Simulation summary

Calculations on BiSF [P63mc] with DFT-r2SCAN yield a modulus of rigidity (G) of 17.3 GPa, an elastic modulus (E) of 46.5 GPa, a Poisson coefficient of 0.34, a crystal density of 6.61 g/cm^3, a B of 42.4 GPa and a universal elastic anisotropy (A_U) of 2.1.
With v2-sregTM, we obtain for Sc2SiTe [R-3m] (+2% biaxial strain in (10-10), no Poisson relaxation) a DOS within ~0.2 eV of E_F of 0.181 states/eV per atom and an average Fermi velocity of 5.153 10⁵ m/s.
With DFT-r2SCAN, we obtain for NaTmGeO4 [Pnma] (at T = 600 K) an a-axis phonon thermal conductivity κ_ph of 2.2 W m-1 K-1, a b-direction phonon thermal conductivity k_ph of 3.3 W m-1 K-1 and a lattice thermal conductivity along the c axis of 2.4 W m-1 K-1.
With DFT-r2SCAN, we obtain for Sr2YMnS5 [Cmc21] an E(VB) − E(VB−1) in the spin channel of the valence-band maximum of 0.00 eV.
With DFT-r2SCAN, we obtain for Sc2ZnSi2 [C2/m] a modulus of rigidity (G) of 64 GPa and an elastic modulus (E) of 159 GPa.
With DFT-r2SCAN, we obtain for Ti2GaSi3 [Amm2] a bare intraband plasma frequency ħω_p of 3.59 eV, a lowest principal unscreened plasma frequency of 2.75 eV, a lowest plasmon frequency of 18.41 eV, an opaque-surface solar absorptance α_sol of 47 %, a light transmittance τ_v of a 10 nm layer of 20 % and a spectral width of the hyperbolic regime of 0.00 eV.
With DFT-r2SCAN, we obtain for SrPr2Sc2O7 [I4/mmm] a mean net atomic charge of Sr from Bader analysis of 1.63 e, a mean net atomic charge of Pr from Bader analysis of 2.16 e, a mean net atomic charge of Sc from Bader analysis of 2.05 e and a mean net atomic charge of O from Bader analysis of -1.44 e.
Calculations on Sc2HfZn3 [P4/mmm] with DFT-r2SCAN yield a partial DOS of Sc 3d states at E_F per eV and Sc atom of 1.12, a partial DOS of Hf 5d states at E_F per eV and Hf atom of 0.94 and a partial DOS of Zn 3d states at E_F per eV and Zn atom of 0.017.
With DFT-r2SCAN, we obtain for InGa3P4 [P3m1] (remark: without LO-TO splitting) an ω_max(Γ) of 384 cm-1.
Calculations on MnFeF6 [R-3] with DFT-HSE06 (remark: not the ground state) yield a maximum local spin moment of 4.403 Bohr magnetons.
Calculations on the (100) surface of SbOF3 [P-1] (ending in F over F and F) with r2SCAN+rVV10 yield an E_cleav of 12.2 meV/Å² and an isotropic surface stress f (tensile positive) of 0.0 N/m.
Calculations on ScTiAs2 [R-3m] with DFT-r2SCAN yield a nearest-neighbour bond length d(Ti–As) of 2.61 angstrom and a nearest-neighbour bond length d(Sc–As) of 2.70 angstrom.
With DFT-r2SCAN, we obtain for Cu3Mg2GaO8 [P4332] an average volume per atom of 10.2 Å^3/atom.
Calculations on Sr2CaAl2As4 [C2/m] with r2SCAN+rVV10 yield a hole effective mass at 9° from the c axis of 0.30 m_0, a m_h* (∥ b) of 1.0 m_0 and a hole effective mass at 9° from the a* axis of 1.1 m_0.
With r2SCAN+SOC, we obtain for IrRh3In4 [Im-3m] a heat of formation of -0.42 eV/atom.
Calculations on CuPS3 [P42/mnm] (at T = 600 K) with DFT-r2SCAN yield a grain-interior phonon thermal conductivity parallel to a at 100 nm grain size of 0.98 W m-1 K-1, a phonon thermal conductivity in the b direction inside one 100 nm grain of 0.98 W m-1 K-1 and a grain-interior phonon thermal conductivity parallel to c at 100 nm grain size of 1.2 W m-1 K-1.
With SevenNet-0 (machine-learned potential), we obtain for BaPdSbO6 [P312] a softest optical mode frequency at q = 0 (negative if unstable) of 87.75 cm-1.
Calculations on free carriers (electrons) in KTaB2O6 [Pmn21] with HSE06 + SOC yield a maximum PF/τ at 300 K of 7.3 ×10¹⁰ W/(m K² s), a maximum PF/τ at 600 K of 21 ×10¹⁰ W/(m K² s) and a maximum PF/τ at 900 K of 37 ×10¹⁰ W/(m K² s).
Calculations on La4GaBiO [Cmcm] with r2SCAN+rVV10 yield a net spin magnetic moment including spin–orbit interaction of 1.38 μB per formula unit.
Calculations on the BaSrMgAsP(010) surface [Cmc21] (top layer Ba, then As) with r2SCAN+rVV10 yield a surface energy of 0.83 J/m2.
Calculations on Ni5Pt2Cu2 [C2/m] with DFT-r2SCAN yield a magnetic moment of 0.48 μ_B/atom.
With DFT-r2SCAN, we obtain for a-As–Te–Se–S (27 at.% As, 29 at.% Te, 17 at.% Se and 27 at.% S) (remark: a learned potential made the glass) a zero-frequency dielectric constant of 15.319.
With DFT-r2SCAN, we obtain for Nb8V2W [C2/m] a modulus of the Nb atomic spin moment with SO coupling of 0.09 Bohr magnetons and a modulus of the V atomic spin moment with SO coupling of 1.45 Bohr magnetons.
With DFT-r2SCAN, we obtain for Sc5TiIn2 [Amm2] a density of electronic states at ε_F of 0.44 per eV per atom.